Computed values

Ti4AgS8 in R-3m, No. 166 | r2SCAN (remark: metallic, and in good metals electrons carry most of the heat) | Pugh ratio (K/G): 2.74 | vl: 4.41 km s⁻¹ | transverse elastic wave velocity vt: 2.18 km s⁻¹ | average sound speed v_avg: 2.45 km s⁻¹ | Debye temperature: 266 K | minimal lattice thermal conductivity (k_min): 0.65 W m⁻¹ K⁻¹
Ca4As3 in Pbam, No. 55, S_As, site 8i at 0.16 0.18 0.23, in the growth that favours it most | r2SCAN+rVV10 with HSE06 band edges (remark: further charges may be stable) | energy of formation for net charge +1 with the electron chemical potential at the VBM: -0.09 eV | energy of formation for net charge 0 with the electron chemical potential at the VBM: 0.76 eV
Sb2AsTe in R-3m, No. 166 | r2SCAN+rVV10 | G: 15.3 GPa | Young's modulus (Y): 42.6 GPa | Poisson ratio: 0.39 | density: 6.77 g/cm3 | bulk modulus −V(∂P/∂V): 65.5 GPa | AU: 13
cubic antiperovskite Sr3GeO | r2SCAN+rVV10 | elastic constant C11: 115 GPa | elastic constant C12: 22.1 GPa | elastic constant C44: 40.9 GPa
CoMoF6 in R-3 | PET-OMat-S (machine-learned potential) (remark: not the ground state) | lowest Γ-point phonon frequency excluding acoustic modes (imaginary reported as negative): 96.17 1/cm
AsOF in Pna21, +3% uniaxial strain along [001], other dimensions held | rVV10 (remark: doubtful: it relaxed to a cell whose proportions differ from the given one's by over 8%; without LO-TO splitting) | highest optical phonon frequency at Γ: 730 1/cm
barium germanate in P-1, No. 2 | r2SCAN + spin-orbit coupling | valence-band spin splitting: 0.00 meV | k-linear spin-splitting coefficient of the valence band: 0.00 eV Å | spin-splitting energy ΔE (CB): 0.00 meV | spin-splitting parameter α of the conduction band: 0.00 eV Å
Al3Ga2N5 in R3m, No. 160, -1.2% biaxial strain in the (0001) plane | PBEsol (remark: without LO-TO splitting) | highest optical phonon frequency at Γ: 838 1/cm
Pb2(SO4)F2 in C2/c | r2SCAN | ε∞: 3.52 | ionic permittivity: 25.3 | index of refraction: 1.88 | double refraction: 0.008 | sub-bandgap reflectance: 0.093 | electronic polarisability: 14.2 Å³ per formula unit [experiment: refractive index = 1.872 (grandreefite, single crystal, at 589 nm, least principal value)]
ZrAs2O7 in C2/c, electrons | r2SCAN + spin-orbit coupling | maximum S²σ/τ at 300 K: 12 ×10¹⁰ W/(m K² s) | maximum S²σ/τ at 600 K: 27 ×10¹⁰ W/(m K² s) | maximum S²σ/τ at 900 K: 34 ×10¹⁰ W/(m K² s)
LuIrSi in Pnma | HSE06 + spin-orbit coupling | undoped conductivity σ divided by scattering time τ at 300 K: 71 ×10¹⁸ per Ω m s | undoped conductivity σ divided by scattering time τ at 600 K: 73 ×10¹⁸ per Ω m s | undoped conductivity σ divided by scattering time τ at 900 K: 76 ×10¹⁸ per Ω m s
Ru4ThB4 in I4_1/acd, No. 142 | r2SCAN | magnitude of e²qQ/h at the Ru site: 56.5 MHz | Ru NQR frequency ν_NQR (highest line): 15.4 MHz | Vzz(B): 0.41 ×10²¹ V/m² | boron electric field gradient (EFG) asymmetry parameter: 0.59 | magnitude of e²qQ/h at the B site: 0.403 MHz | B NQR frequency ν_NQR (highest line): 0.213 MHz
Mg3ZnO4 in Pm-3m, at 600 K | r2SCAN | 50% quantile of the κL-weighted phonon frequency distribution: 85 1/cm | 90% quantile of the κL-weighted phonon frequency distribution: 373 1/cm
In2Au3Pd2 in C2/m, No. 12 | r2SCAN | CIELAB lightness: 81 | CIE 1976 a* coordinate: 5 | b* (CIELAB color): 7 | C*: 9
Pt2Ca3P4 in C2/m, No. 12 | r2SCAN | density of states at the Fermi energy: 0.34 per eV per atom
BaLaCuTe2Se in Cmcm | r2SCAN+rVV10 | rms displacement of Ba along the a axis at 298 K: 0.097 Å | root-mean-square displacement of barium atoms along b at 298 K: 0.110 Å | square root of the c-axis mean-square displacement (MSD) of Ba at 298 K: 0.125 Å | rms displacement of La along the a axis at 298 K: 0.089 Å | root-mean-square displacement of lanthanum atoms along b at 298 K: 0.104 Å | square root of the c-axis mean-square displacement (MSD) of La at 298 K: 0.089 Å
Al4PdNiCo2 in R-3m, No. 166 | r2SCAN | Co 3d orbital occupancy per atom: 8.0 | barycentre of the filled part of the Co 3d band referenced to the Fermi energy: -2.25 eV | Ni 3d orbital occupancy per atom: 8.9 | barycentre of the filled part of the Ni 3d band referenced to the Fermi energy: -2.64 eV | Pd 4d orbital occupancy per atom: 9.3 | barycentre of the filled part of the Pd 4d band referenced to the Fermi energy: -4.75 eV
AlInNb6 in Pm-3, No. 200 | r2SCAN | elastic constant C11: 268 GPa | elastic constant C12: 110 GPa | elastic constant C44: 21.5 GPa
InCd2AgSe4(110) in I-42m, No. 121, terminated by Cd2Se2 over AgInSe2, from the bulk band edges | r2SCAN+rVV10 | valence band maximum below the vacuum level: 5.83 eV
W3Zn2O8 in P2_13, No. 198 | r2SCAN+U | incompressibility: 167 GPa
Pd6Sn2Ge in P-62m | r2SCAN | V/N: 16.4 Å3/atom
Sm2(CN2)3 in C2/m, (010) surface, ending in Sm2(CN2)3 over Sm2(CN2)3, from the bulk band edges | HSE06 (remark: 4f levels left out) | surface electron affinity χ: 2.42 eV
Ni4HfAs2 in P4_2/mnm, No. 136 | r2SCAN | Fermi-level DOS projected onto Hf 5d orbitals (per eV per Hf atom): 0.97 | Fermi-level DOS projected onto Ni 3d orbitals (per eV per Ni atom): 1.00 | Fermi-level DOS projected onto As 4s orbitals (per eV per As atom): 0.035 | Fermi-level DOS projected onto As 4p orbitals (per eV per As atom): 0.33
CrRuGa in I4mm | r2SCAN | magnitude of e²qQ/h at the Ru site: 15.7 MHz | Ru NQR frequency ν_NQR (highest line): 4.53 MHz | Vzz(Ga): -3.01 ×10²¹ V/m² | gallium electric field gradient (EFG) asymmetry parameter: 0.42 | magnitude of e²qQ/h at the Ga site: 12.4 MHz | Ga NQR frequency ν_NQR (highest line): 6.39 MHz